DFT results

## trigonal BaSrAg₂P₂ (P3̄m1, #164)
r²SCAN+rVV10 results
vibrational entropy (50 K): 32.4 J/(mol K)
vibrational entropy (100 K): 92.4 J/(mol K)
vibrational entropy (200 K): 178.2 J/(mol K)
vibrational entropy (298 K): 234.0 J/(mol K)
vibrational entropy (600 K): 336.0 J/(mol K)
vibrational entropy (1000 K): 411.6 J/(mol K)

## a-Ge₀.₃₅Sb₀.₀₈Se₀.₅₇
r²SCAN+rVV10 results
remark: a learned potential made the glass
vibrational entropy at 300 K: 4.94 k_B per atom
zero-point energy: 25.9 meV/atom

## orthorhombic BaCaGaGe (Amm2, #38)
r²SCAN results
energy above hull: 63 meV/atom
cohesive energy: 3.33 eV/atom
states at Fermi level: 0.34 per eV per atom
unenhanced Sommerfeld coefficient: 3.20 mJ/(mol K²)
density: 4.31 g/cm³

## orthorhombic FeOsAl₄ (Pmc2₁, #26)
PBEsol+DMFT results
electronic heat capacity coefficient γ: 13.422 mJ/(mol K²)

## orthorhombic La₅Co₂Te₂ (Cmcm, #63)
r²SCAN+rVV10 results
energy above hull: 54 meV/atom
cohesive energy: 4.81 eV/atom
states at Fermi level: 0.61 per eV per atom
unenhanced Sommerfeld coefficient: 12.96 mJ/(mol K²)
density: 6.81 g/cm³
formation energy with spin-orbit coupling: -0.796 eV/atom

## hexagonal Y₄SnN₃ (P6₃/mmc, #194)
r²SCAN+rVV10, harmonic, at constant volume results
harmonic heat capacity at 298 K by r2SCAN: 172.0 J/(mol K)

## Ca2OSe (Pmmn)
PET-MAD, harmonic, on a structure that the potential relaxed and DFT didn't results
ratio of the lowest phonon gap's upper edge to its lower (1 if there is no gap) by a learned potential: 1
zero-point energy by a learned potential: 41.1 meV per atom
vibrational entropy at 298 K by a learned potential: 113.6 J/(mol K)

## Ca5La (P-62m)
r²SCAN results
energy above hull: 33 meV/atom
cohesive energy: 2.36 eV/atom
states at Fermi level: 0.80 per eV per atom
unenhanced Sommerfeld coefficient: 11.34 mJ/(mol K²)
density: 2.21 g/cm³

## orthorhombic HoNiGe₃ (Cmmm, #65)
r²SCAN results
energy above hull: 0.0 meV/atom
states at Fermi level: 0.25 per eV per atom
unenhanced Sommerfeld coefficient: 2.90 mJ/(mol K²)
density: 8.32 g/cm³

## hcp Cu
PET-OMAD-S (machine-learned potential) results
entropy at 298.15 K: 32.11 J/(mol K)
lab value: Cu (Fm-3m): standard entropy 8 cal/(mol K) (298 K, heat capacity integration)

## tetragonal TiWGe (P4/nmm, #129)
PBEsol+DMFT results
electronic heat capacity coefficient γ: 6.135 mJ/(mol K²)

## orthorhombic Nd₂Rh₂Al (Immm, #71), at p = 5 GPa
PBEsol+DMFT results
electronic heat capacity coefficient γ: 6.280 mJ/(mol K²)

## Fe3Al2Si (P-3m1)
PBEsol+DMFT results
electronic heat capacity coefficient γ: 21.546 mJ/(mol K²)

## tetragonal Ti₂Ru₃AgAl₂ (I4̄m2, #119)
PBEsol+DMFT results
electronic heat capacity coefficient γ: 8.280 mJ/(mol K²)

## LiCdNp2O8 (C2/m)
r²SCAN results
energy above hull: 51 meV/atom
cohesive energy: 5.34 eV/atom
states at Fermi level: 0.57 per eV per atom
unenhanced Sommerfeld coefficient: 16.2 mJ/(mol K²)
density: 7.49 g/cm³
formation energy with spin-orbit coupling: -2.542 eV/atom

## monoclinic Ba₂In₂Sn₇ (C2/m, #12)
r²SCAN results
energy above hull: 128 meV/atom
cohesive energy: 3.15 eV/atom
states at Fermi level: 0.38 per eV per atom
unenhanced Sommerfeld coefficient: 9.8 mJ/(mol K²)
density: 6.18 g/cm³
formation energy with spin-orbit coupling: -0.275 eV/atom

## CaMgAg2Ga2 (P-3m1)
r²SCAN results
energy above hull: 68 meV/atom
cohesive energy: 2.85 eV/atom
states at Fermi level: 0.37 per eV per atom
unenhanced Sommerfeld coefficient: 5.16 mJ/(mol K²)
density: 5.66 g/cm³

## Hf4NbC4 (I4/m)
r²SCAN results
energy above hull: 70 meV/atom
cohesive energy: 7.83 eV/atom
states at Fermi level: 0.46 per eV per atom
unenhanced Sommerfeld coefficient: 9.72 mJ/(mol K²)
density: 11.64 g/cm³
formation energy with spin-orbit coupling: -0.907 eV/atom

## rhombohedral Pd₂Zn₃ (R3̄m, #166)
r²SCAN results
energy above hull: 39 meV/atom
cohesive energy: 2.99 eV/atom
states at Fermi level: 0.18 per eV per atom
unenhanced Sommerfeld coefficient: 2.10 mJ/(mol K²)
density: 9.67 g/cm³

## monoclinic Y₅GaTe₅ (C2/m, #12)
r²SCAN+rVV10 results
energy above hull: 36 meV/atom
cohesive energy: 4.89 eV/atom
states at Fermi level: 0.11 per eV per atom
unenhanced Sommerfeld coefficient: 2.9 mJ/(mol K²)
density: 5.62 g/cm³
formation energy with spin-orbit coupling: -1.497 eV/atom

## triclinic SrPt₂O₄ (P1̄, #2)
r²SCAN results
energy above hull: 0.0 meV/atom
cohesive energy: 4.95 eV/atom
states at Fermi level: 0.20 per eV per atom
unenhanced Sommerfeld coefficient: 3.22 mJ/(mol K²)
density: 9.65 g/cm³
formation energy with spin-orbit coupling: -1.460 eV/atom

## orthorhombic AlIrO₄ (Cmmm, #65)
r²SCAN results
energy above hull: 41 meV/atom
cohesive energy: 5.52 eV/atom
states at Fermi level: 0.03 per eV per atom
unenhanced Sommerfeld coefficient: 0.48 mJ/(mol K²)
density: 7.96 g/cm³
formation energy with spin-orbit coupling: -1.861 eV/atom

## monoclinic MgMn₂WO₆ (P2₁/c, #14)
r²SCAN+U results
isochoric heat capacity (50 K): 32 J/(mol K)
isochoric heat capacity (100 K): 82 J/(mol K)
isochoric heat capacity (200 K): 156 J/(mol K)
isochoric heat capacity (298 K): 194 J/(mol K)
isochoric heat capacity (600 K): 232 J/(mol K)
isochoric heat capacity (1000 K): 243 J/(mol K)

## orthorhombic Sc₂B₃C (Pmm2, #25)
r²SCAN results
energy above hull: 13 meV/atom
cohesive energy: 6.52 eV/atom
states at Fermi level: 0.22 per eV per atom
unenhanced Sommerfeld coefficient: 3.06 mJ/(mol K²)
density: 3.94 g/cm³

## Nb2S (P4/nmm)
r²SCAN+rVV10 results
energy above hull: 33 meV/atom
cohesive energy: 6.33 eV/atom
states at Fermi level: 0.68 per eV per atom
unenhanced Sommerfeld coefficient: 4.80 mJ/(mol K²)
density: 7.03 g/cm³

## Au2Sb (C2/m)
r²SCAN results
energy above hull: 49 meV/atom
cohesive energy: 3.11 eV/atom
states at Fermi level: 0.36 per eV per atom
unenhanced Sommerfeld coefficient: 2.55 mJ/(mol K²)
density: 13.03 g/cm³
formation energy with spin-orbit coupling: 0.024 eV/atom

## D023-ZrGa₃
r²SCAN results
electron phonon coupling lambda: 0.27
three lowest branches share of lambda: 20 %
superconducting temperature: 0.00 K
superconducting temperature anisotropic: 0.00 K
Sommerfeld coefficient with phonon enhancement: 2.5 mJ/(K² mol of formula units)
states of both spins at Fermi level: 0.21 per eV per atom
lab value: ZrGa3 (tetragonal, I4/mmm): Sommerfeld coefficient 2.5 mJ/(mol K²)

## Sc3Ir2Ga3 (P-62m)
r²SCAN results
energy above hull: 156 meV/atom
cohesive energy: 5.12 eV/atom
states at Fermi level: 0.47 per eV per atom
unenhanced Sommerfeld coefficient: 8.88 mJ/(mol K²)
density: 8.48 g/cm³
formation energy with spin-orbit coupling: -0.753 eV/atom

## tetragonal VNi₆Ge (P4/mmm, #123)
r²SCAN results
energy above hull: 12 meV/atom
cohesive energy: 4.78 eV/atom
states at Fermi level: 0.65 per eV per atom
unenhanced Sommerfeld coefficient: 12.16 mJ/(mol K²)
density: 9.02 g/cm³

## orthorhombic LaPd₂Pt₂Ag (Imm2, #44), keeping the SrPd₂Pt₂Ag lattice
PBEsol+DMFT results
electronic heat capacity coefficient γ: 13.758 mJ/(mol K²)

## rhombohedral Si₅O(PO₄)₆ (R3̄, #148)
r²SCAN results
volume at 300 K: 12.13 Å³/atom
density at 300 K: 2.76 g/cm³
static bulk modulus: 86 GPa
bulk modulus at 0 K: 86 GPa
bulk modulus at 300 K: 86 GPa
heat capacity at constant pressure at 300 K: 518 J/(mol K)

## RbMo(SO4)2 (P-3)
r²SCAN+U results
isochoric heat capacity (50 K): 53 J/(mol K)
isochoric heat capacity (100 K): 101 J/(mol K)
isochoric heat capacity (200 K): 160 J/(mol K)
isochoric heat capacity (298 K): 198 J/(mol K)
isochoric heat capacity (600 K): 257 J/(mol K)
isochoric heat capacity (1000 K): 282 J/(mol K)